Computed values

Task: estimate the r2SCAN+rVV10 result for LaNd₃Ag₄Cl₁₆(001) (#81).
Answer: E_surf 0.43 J/m²

Q: What does r2SCAN give for the (0001) surface of V2B5 (R-3m)?
A: The E_surf is 0.74 J/m².